Calculated properties

When CsCl-type RuSi in Pm-3m is calculated with r2SCAN with the coupling to phonons, the linear specific heat coefficient γel (r2SCAN, incl. any SOC correction) is 0.61 mJ/(mol K²). We ran r2SCAN with the coupling to phonons on Zr2H3S2 in R3m, rhombohedral (spin-orbit: if heavy) and found that its linear specific heat coefficient γel (r2SCAN, incl. any SOC correction) is 22.76 mJ/(mol K²). When cubic TiAl3 (spin-orbit: if heavy) is calculated with r2SCAN with the coupling to phonons, the linear specific heat coefficient γel (r2SCAN, incl. any SOC correction) is 6.54 mJ/(mol K²). When ScPtSi2 in Pnma, orthorhombic is calculated with Eliashberg theory (on r2SCAN's linear response, with PBEsol's spin-orbit correction), the linear specific heat coefficient γel (r2SCAN, incl. any SOC correction) is 5.61 mJ/(mol K²), the Tc (anisotropic Eliashberg, r2SCAN, any SOC correction included) is 1.8 K, the EPC constant λ is 0.51, the Tc (isotropic Migdal–Eliashberg) is 1.6 K, the clean-limit λL (r2SCAN, SOC-corrected where applicable) is 77 nm and the clean-limit coherence length (r2SCAN, with any SOC correction) is 225 nm. When YIn4O6 in I4/mmm, tetragonal (spin-orbit: if heavy) is calculated with r2SCAN with the coupling to phonons, the linear specific heat coefficient γel (r2SCAN, incl. any SOC correction) is 10.14 mJ/(mol K²). We ran Eliashberg theory (on r2SCAN's linear response, with PBEsol's spin-orbit correction) on YTaB4 in P6/mmm, hexagonal and found that its linear specific heat coefficient γel (r2SCAN, incl. any SOC correction) is 2.48 mJ/(mol K²), its Tc (anisotropic Eliashberg, r2SCAN, any SOC correction included) is 0.0 K, its EPC constant λ is 0.21, its r2SCAN-based isotropic Migdal–Eliashberg critical temperature corrected for spin-orbit interaction where applicable is 0.0 K, its product λ⟨ω²⟩ of EPC constant and mean square phonon frequency in r2SCAN, with any SOC correction is 669 meV² and its logarithmic average phonon frequency ω_log is 39.5 meV. We ran Eliashberg theory (on r2SCAN's linear response, with PBEsol's spin-orbit correction) on BiSnTe3 in R3m, rhombohedral and found that its linear specific heat coefficient γel (r2SCAN, incl. any SOC correction) is 12.80 mJ/(mol K²), its Tc (anisotropic Eliashberg, r2SCAN, any SOC correction included) is 3.2 K, its EPC constant λ is 0.88, its Tc (isotropic Migdal–Eliashberg) is 3.1 K, its r2SCAN pairing gap variation over the Fermi surface, with spin-orbit correction if any is 23 % and its clean-limit λL (r2SCAN, SOC-corrected where applicable) is 107 nm. We ran Eliashberg theory (on r2SCAN's linear response, with PBEsol's spin-orbit correction) on Ti7TaN8 in Fm-3m, cubic and found that its linear specific heat coefficient γel (r2SCAN, incl. any SOC correction) is 30.27 mJ/(mol K²), its Tc (anisotropic Eliashberg, r2SCAN, any SOC correction included) is 17.3 K, its EPC constant λ is 0.94, its Tc (isotropic Migdal–Eliashberg) is 16.8 K, its r2SCAN pairing gap variation over the Fermi surface, with spin-orbit correction if any is 35 % and its clean-limit λL (r2SCAN, SOC-corrected where applicable) is 36 nm. When Zr3NiC in Cmcm, orthorhombic is calculated with r2SCAN with the coupling to phonons, the linear specific heat coefficient γel (r2SCAN, incl. any SOC correction) is 8.53 mJ/(mol K²). When Cu8Si in I4/mmm is calculated with r2SCAN with the coupling to phonons, the linear specific heat coefficient γel (r2SCAN, incl. any SOC correction) is 7.42 mJ/(mol K²). We ran r2SCAN with the coupling to phonons on BaSrZn in P4/nmm, tetragonal and found that its linear specific heat coefficient γel (r2SCAN, incl. any SOC correction) is 8.87 mJ/(mol K²). We ran Eliashberg theory (on r2SCAN's linear response, with PBEsol's spin-orbit correction) on Hf3B4 in Immm and found that its linear specific heat coefficient γel (r2SCAN, incl. any SOC correction) is 4.77 mJ/(mol K²), its Tc (anisotropic Eliashberg, r2SCAN, any SOC correction included) is 0.0 K, its EPC constant λ is 0.25, its r2SCAN-based isotropic Migdal–Eliashberg critical temperature corrected for spin-orbit interaction where applicable is 0.0 K, its product λ⟨ω²⟩ of EPC constant and mean square phonon frequency in r2SCAN, with any SOC correction is 508 meV² and its logarithmic average phonon frequency ω_log is 30.5 meV. We ran r2SCAN with the coupling to phonons on SrGa3Ge in I4mm, tetragonal and found that its linear specific heat coefficient γel (r2SCAN, incl. any SOC correction) is 4.16 mJ/(mol K²).